| crystal | symmetry | measured | method | result |
|---|---|---|---|---|
| Rb2Cu2HfTe4 | C222 | - | r2SCAN+rVV10 | hull distance 0.0 meV atom⁻¹; cohesive energy Ec 3.81 eV atom⁻¹; mass per unit volume 5.87 g/cm3; energy of formation including the spin-orbit interaction -0.845 eV atom⁻¹ |
| K2UPuN4 | P2/m | - | r²SCAN | hull distance 0.0 meV atom⁻¹; cohesive energy Ec 4.83 eV atom⁻¹; mass per unit volume 7.46 g/cm3; energy of formation including the spin-orbit interaction -1.181 eV atom⁻¹ |
| KSb(SO4)2 | P2_1/c | KSb(SO4)2 (phase not stated): density 3.3396 g/cm³ (277 K) | r²SCAN | hull distance 0.0 meV atom⁻¹; cohesive energy Ec 4.28 eV atom⁻¹; mass per unit volume 3.40 g/cm3; energy of formation including the spin-orbit interaction -1.610 eV atom⁻¹ |
| Th3P4-type Th3As4 | - | - | r2SCAN+rVV10 | hull distance 0.0 meV atom⁻¹; cohesive energy Ec 6.04 eV atom⁻¹; mass per unit volume 9.47 g/cm3; energy of formation including the spin-orbit interaction -1.567 eV atom⁻¹ |
| NaAc2OsO6 | P21/c | - | r²SCAN | hull distance 0.0 meV atom⁻¹; cohesive energy Ec 5.98 eV atom⁻¹; mass per unit volume 9.00 g/cm3; energy of formation including the spin-orbit interaction -2.649 eV atom⁻¹ |
| C12H13B2N | P-1 | - | r2SCAN+rVV10 | hull distance 246 meV atom⁻¹; cohesive energy Ec 5.02 eV atom⁻¹; mass per unit volume 1.27 g/cm3 |
| Na3Li(CO3)2 | C2/m | - | r²SCAN | hull distance 19 meV atom⁻¹; cohesive energy Ec 4.99 eV atom⁻¹; mass per unit volume 2.61 g/cm3 |
| Li3MnF5 | P-1 | - | r2SCAN+U | hull distance 59 meV atom⁻¹; mass per unit volume 3.08 g/cm3 |
| MgAl6O10 | Cm | - | r²SCAN | hull distance 65 meV atom⁻¹; cohesive energy Ec 6.26 eV atom⁻¹; mass per unit volume 3.61 g/cm3 |
| Rb2KPdO2 | Pnnm | - | r2SCAN+rVV10 | hull distance 85 meV atom⁻¹; cohesive energy Ec 3.11 eV atom⁻¹; mass per unit volume 4.14 g/cm3 |
| Np(PO4)F2 | Pmmn | - | r2SCAN+rVV10 | hull distance 78 meV atom⁻¹; cohesive energy Ec 5.65 eV atom⁻¹; mass per unit volume 4.57 g/cm3; energy of formation including the spin-orbit interaction -2.967 eV atom⁻¹ |
| Hg2VF8 | C2/m | - | r2SCAN+U | hull distance 0.0 meV atom⁻¹; mass per unit volume 6.70 g/cm3; energy of formation including the spin-orbit interaction -2.247 eV atom⁻¹ |
| LaCeO2Se | P3m1 | - | r²SCAN | hull distance 1 meV atom⁻¹; cohesive energy Ec 6.58 eV atom⁻¹; mass per unit volume 6.35 g/cm3 |
| CeCdPN | R-3m | - | r²SCAN | hull distance 84 meV atom⁻¹; cohesive energy Ec 4.36 eV atom⁻¹; mass per unit volume 6.46 g/cm3 |
| BaSr2SnO5 | Immm | - | r²SCAN | hull distance 14 meV atom⁻¹; cohesive energy Ec 5.26 eV atom⁻¹; mass per unit volume 5.85 g/cm3; energy of formation including the spin-orbit interaction -2.688 eV atom⁻¹ |
| LiZn2GaCl6 | C2/c | - | r2SCAN+rVV10 | hull distance 88 meV atom⁻¹; cohesive energy Ec 2.98 eV atom⁻¹; mass per unit volume 2.80 g/cm3 |
| Ag2SiS3 | Cmc2_1 | Ag2SiS3 (monoclinic, P21/c): density 4.3988 g/cm³ (calculated from X-ray cell) | r²SCAN | hull distance 12 meV atom⁻¹; cohesive energy Ec 3.67 eV atom⁻¹; mass per unit volume 4.42 g/cm3 |
| Co2(PO4)(OH) | Pnnm | - | r2SCAN+U | hull distance 0.0 meV atom⁻¹; mass per unit volume 3.77 g/cm3 |
| Cs2SnGeI6 | Fm-3m | - | r2SCAN+rVV10 | hull distance 16 meV atom⁻¹; cohesive energy Ec 2.77 eV atom⁻¹; mass per unit volume 4.65 g/cm3; energy of formation including the spin-orbit interaction -0.971 eV atom⁻¹ |
| Ba4Mn3HfO12 | R-3m | - | r2SCAN+U | hull distance 0.0 meV atom⁻¹; mass per unit volume 6.75 g/cm3; energy of formation including the spin-orbit interaction -2.859 eV atom⁻¹ |
| InSbSe3 | Cmc2_1 | InSbSe3 (α, orthorhombic): density 6.16 g/cm³ | r2SCAN+rVV10 | hull distance 22 meV atom⁻¹; cohesive energy Ec 3.18 eV atom⁻¹; mass per unit volume 5.88 g/cm3; energy of formation including the spin-orbit interaction -0.464 eV atom⁻¹ |
| Ra2YMoO6 | Immm | - | r2SCAN+U | hull distance 0.0 meV atom⁻¹; mass per unit volume 7.94 g/cm3; energy of formation including the spin-orbit interaction -3.021 eV atom⁻¹ |
| Na2MgRhF8 | Cmmm | - | r²SCAN | hull distance 72 meV atom⁻¹; cohesive energy Ec 4.03 eV atom⁻¹; mass per unit volume 3.45 g/cm3 |
| CsVI3 | P6_3/mmc | - | r2SCAN+U+rVV10 | hull distance 0.0 meV atom⁻¹; mass per unit volume 4.87 g/cm3; energy of formation including the spin-orbit interaction -1.196 eV atom⁻¹ |
| FrMoBr6 | C2/c | - | r2SCAN+U+rVV10 | hull distance 89 meV atom⁻¹; mass per unit volume 5.11 g/cm3; energy of formation including the spin-orbit interaction -0.902 eV atom⁻¹ |
| Cs3ThF7 | Cm | - | r²SCAN | hull distance 17 meV atom⁻¹; cohesive energy Ec 4.96 eV atom⁻¹; mass per unit volume 4.59 g/cm3; energy of formation including the spin-orbit interaction -3.673 eV atom⁻¹ |
| ordered BeBr1.5Cl0.5 | Cm | - | r2SCAN+rVV10 | hull distance 7 meV atom⁻¹; cohesive energy Ec 3.53 eV atom⁻¹; mass per unit volume 3.21 g/cm3 |
| Be2(AsO4)(OH)·2H2O | P2_1/c | - | r2SCAN+rVV10 | hull distance 0.0 meV atom⁻¹; cohesive energy Ec 4.51 eV atom⁻¹; mass per unit volume 2.44 g/cm3 |
| C6H16Cu2F4N2O6P2 | P2_1/c | - | r2SCAN+rVV10 | hull distance 73 meV atom⁻¹; cohesive energy Ec 4.38 eV atom⁻¹; mass per unit volume 2.29 g/cm3 |
| K4AuI3 | Cmmm | - | r2SCAN+rVV10 | hull distance 41 meV atom⁻¹; cohesive energy Ec 2.78 eV atom⁻¹; mass per unit volume 3.69 g/cm3; energy of formation including the spin-orbit interaction -1.269 eV atom⁻¹ |
| NaTlAg2Te2 | P-3m1 | - | r2SCAN+rVV10 | hull distance 32 meV atom⁻¹; cohesive energy Ec 2.88 eV atom⁻¹; mass per unit volume 7.07 g/cm3; energy of formation including the spin-orbit interaction -0.382 eV atom⁻¹ |
| MgRuTeO6 | P42nm | - | r²SCAN | hull distance 0.0 meV atom⁻¹; cohesive energy Ec 4.62 eV atom⁻¹; mass per unit volume 5.95 g/cm3; energy of formation including the spin-orbit interaction -1.574 eV atom⁻¹ |